First-principles data

r2SCAN gives hexagonal Y2Al in P63/mmc a theoretical energy gap of 0.00 eV.

N12 gives cubic BeS2 in Pa-3 an ε(0) of 17.8.